Calculated properties

Within rVV10, a 2D sheet of PbGe2Br6 (C2/m, no. 12) (2 monolayers) is found to have an energy of cleavage of 0.2 J/m². Within HSE06+D3, a 2D sheet of Bi2Sb4SeTe8 (Cm, no. 8) (1-layer) is found to have an energy of cleavage of 0.3 J/m². Within rVV10, a 2D sheet of BaRh2F12 (P-1, no. 2) (1-layer) is found to have an energy of cleavage of 0.3 J/m². A 2D sheet of In2Ga4Te3S3 (Cm, no. 8) (2 monolayers) was studied in rVV10, where its energy of cleavage equals 0.4 J/m². A 2D sheet of TlCdF2Br (P4mm, no. 99) (3 monolayers) was studied in rev-vdW-DF2, where its energy of cleavage equals 1.6 J/m². Within r²SCAN+rVV10, a sheet of Cu2MoSe4 (I-42m) (4 layers) is found to have an energy of cleavage of 0.4 J/m². Within r²SCAN+rVV10, a 2D sheet of SnGeSe3 (P2_1/c, no. 14) (2 monolayers) is found to have an energy of cleavage of 0.4 J/m². A 2D sheet of H4NI phase III (1-layer) was studied in rVV10, where its energy of cleavage equals 0.3 J/m². A 2D sheet of HfZr2TiS8 (P2, no. 3) (1-layer) was studied in HSE06+D3, where its energy of cleavage equals 0.2 J/m². A 2D sheet of VOF2 (Imm2, no. 44) (1-layer) was studied in MACE-MPA-0+D3(BJ) (machine-learned potential), where its energy of cleavage equals 0.3 J/m². Within r²SCAN+D3(BJ), a sheet of Ge2PtSe2Te2 (C2/m) (3 layers) is found to have an energy of cleavage of 0.4 J/m². Within r²SCAN+D3(BJ), a sheet of TaFeTe2 (P3m1) (1 layer) is found to have an energy of cleavage of 0.4 J/m².